Calculated properties

At the DFT (r2SCAN) level, TiNb3Co4Ni2Al2 (Cm) shows an average distance d_avg from Ti to the 8 nearest atoms of 2.620 angstrom and an average distance d_avg from Nb to the 8 nearest atoms of 2.646 angstrom.